Computed values

Within PBEsol+DMFT, PtNi5Ga2 in I4/mmm is found to have a largest lasting moment of a d shell in the paramagnet of 0.211 μB and a largest instantaneous moment of a d shell of 1.019 μB. MnCoFe2 intermetallic in P4/mmm (2 + 2 superlattice) was studied in PBEsol+DMFT, where its largest lasting moment of a d shell in the paramagnet equals 2.212 μB and its largest instantaneous moment of a d shell equals 2.589 μB. Ru2CoNi2Al3 in R3m (+1% uniaxial strain along [1-100]) was studied in PBEsol+DMFT, where its largest lasting moment of a d shell in the paramagnet equals 1.671 μB and its largest instantaneous moment of a d shell equals 1.920 μB. Within PBEsol+DMFT, the (100) facet of lanthanum copper oxide (La2Cu2O5) in Pbam (8.1 Å film) is found to have a largest lasting moment of a d shell in the paramagnet of 0.272 μB, a largest instantaneous moment of a d shell of 0.904 μB and a mass enhancement of the quasiparticles of 1.888. Within PBEsol+DMFT, K2PdO2 in Immm is found to have a largest lasting moment of a d shell in the paramagnet of 0.000 μB and a largest instantaneous moment of a d shell of 0.831 μB. Within PBEsol+DMFT, layered NbLiO2 is found to have a largest lasting moment of a d shell in the paramagnet of 0.029 μB and a largest instantaneous moment of a d shell of 1.510 μB. Within PBEsol+DMFT, the (001) surface of Nb2Sn in I4/mmm (4.5 Å film) is found to have a largest lasting moment of a d shell in the paramagnet of 0.253 μB, a largest instantaneous moment of a d shell of 1.796 μB and a mass enhancement of the quasiparticles of 1.219. body-centered cubic V was studied in PBEsol+DMFT, where its largest lasting moment of a d shell in the paramagnet equals 0.339 μB, its largest instantaneous moment of a d shell equals 1.928 μB and its mass enhancement of the quasiparticles equals 1.351. Within PBEsol+DMFT, Co5Pd2 intermetallic in C2/m is found to have a largest lasting moment of a d shell in the paramagnet of 1.364 μB, a largest instantaneous moment of a d shell of 1.803 μB and a mass enhancement of the quasiparticles of 3.384. Within PBEsol+DMFT, tantalum nickel sulfide (Ta3NiS6) in P6_322 is found to have a largest lasting moment of a d shell in the paramagnet of 0.502 μB and a largest instantaneous moment of a d shell of 1.093 μB. InTi2C MAX phase was studied in PBEsol+DMFT, where its largest lasting moment of a d shell in the paramagnet equals 0.069 μB, its largest instantaneous moment of a d shell equals 1.557 μB and its mass enhancement of the quasiparticles equals 1.112. Within PBEsol+DMFT, rhenium cobalt germanide (ReCoGe) in P6_3/mmc is found to have a largest lasting moment of a d shell in the paramagnet of 0.260 μB, a largest instantaneous moment of a d shell of 1.417 μB and a mass enhancement of the quasiparticles of 1.265. MnFe5Ni intermetallic in R3m was studied in PBEsol+DMFT, where its largest lasting moment of a d shell in the paramagnet equals 1.023 μB, its largest instantaneous moment of a d shell equals 2.117 μB and its mass enhancement of the quasiparticles equals 2.071. iron iridium rhodium germanide (FeIrRhGe) in F-43m was studied in PBEsol+DMFT, where its largest lasting moment of a d shell in the paramagnet equals 2.788 μB and its largest instantaneous moment of a d shell equals 2.928 μB. Within PBEsol+DMFT, MnPt6In intermetallic in P4/mmm is found to have a largest lasting moment of a d shell in the paramagnet of 3.877 μB and a largest instantaneous moment of a d shell of 3.993 μB. Within PBEsol+DMFT, NiCaGeSi2 in I4mm is found to have a largest lasting moment of a d shell in the paramagnet of 0.014 μB, a largest instantaneous moment of a d shell of 0.953 μB and a mass enhancement of the quasiparticles of 1.040. Within PBEsol+DMFT, zirconium molybdenum germanide (ZrMoGe4) in Cmmm is found to have a largest lasting moment of a d shell in the paramagnet of 0.057 μB, a largest instantaneous moment of a d shell of 1.779 μB and a mass enhancement of the quasiparticles of 1.043. TiGa intermetallic in Cmcm was studied in PBEsol+DMFT, where its largest lasting moment of a d shell in the paramagnet equals 0.166 μB, its largest instantaneous moment of a d shell equals 1.656 μB and its mass enhancement of the quasiparticles equals 1.204.